DFT results

1. As2Se3 [R-3m]: rev-vdW-DF2 net magnetization 0.00 μB per atom
2. Hf2Al3 [Fdd2]: r2SCAN net magnetization 0.00 μB per atom
3. orthorhombic BaTiO₃ [Cmcm]: r2SCANh net magnetization 0.00 μB per atom
4. Lu2Pd2Pb [P4/mbm]: PBE net magnetization 0.00 μB per atom
5. monoclinic Ti₃Nb₂Ni₉In₅ [C2]: r2SCAN net magnetization 0.00 μB per atom
6. MgAu5 [P-62m]: r2SCAN net magnetization 0.00 μB per atom
7. Na4HgSb2 [R-3m]: r2SCAN+rVV10 net magnetization 0.00 μB per atom
8. cubic LiSr₂CuH₆ [Pm3̄m]: r2SCAN+rVV10 net magnetization 0.00 μB per atom
9. orthorhombic KPdIO₅ [Imma]: r2SCAN+rVV10 net magnetization 0.00 μB per atom
10. TcSeS [F-43m]: r2SCAN net magnetization 0.00 μB per atom
11. monoclinic NaLiNi₂F₆ [Pc]: r2SCAN net magnetization 0.00 μB per atom
12. orthorhombic Y₃C₄S [Immm]: r2SCAN net magnetization 0.00 μB per atom
13. tetragonal KAuO [I4/mmm]: rev-vdW-DF2 net magnetization 0.00 μB per atom
14. Rb2Ge2O5 [C2/c]: r2SCAN+rVV10 net magnetization 0.00 μB per atom
15. tetragonal CrIrSbO₆ [P4̄2₁m]: r2SCAN net magnetization 0.00 μB per atom
16. ScTeCl [Pmmn]: r2SCANh net magnetization 0.00 μB per atom
17. Na2Ge2Se5 [Cmcm]: r2SCAN+rVV10 net magnetization 0.00 μB per atom
18. orthorhombic ScMg₂Cu [Cmcm]: r2SCAN net magnetization 0.00 μB per atom
19. cubic CaBi₆Zr₆F₄₄ [F4̄3m]: PBE0 net magnetization 0.00 μB per atom
20. monoclinic NbSeBr₃ [P2/c]: r2SCAN net magnetization 0.00 μB per atom
21. orthorhombic Sb₂O₃ [Cmme]: PBE net magnetization 0.00 μB per atom
22. hexagonal Pt₂CuB₂ [P6₃/mmc]: r2SCAN net magnetization 0.00 μB per atom
23. elpasolite Cs₂KScCl₆: r2SCAN net magnetization 0.00 μB per atom
24. orthorhombic Sn₂SbTe₂ [Immm]: r2SCAN net magnetization 0.00 μB per atom
25. orthorhombic MnSe₂O₅ [Fdd2]: r2SCAN+U net magnetization 0.00 μB per atom
26. Si2PF11 [Cm]: r2SCAN+rVV10 net magnetization 0.00 μB per atom
27. D019 MoRh3 [P63/mmc]: PBE net magnetization 0.00 μB per atom
28. monoclinic NaLi₂AlH₆ [Pc]: r2SCAN net magnetization 0.00 μB per atom
29. Sr2AuH3 [P-3m1]: HSE06 net magnetization 0.00 μB per atom
30. tetragonal VZr₂N₃ [I4/mmm]: r2SCAN (remark: not the ground state) net magnetization 0.36 μB per atom
31. cubic Cs₂RbRhF₆ [Fm3̄m]: r2SCAN net magnetization 0.00 μB per atom
32. YCuOSe [P4/nmm]: r2SCANh net magnetization 0.00 μB per atom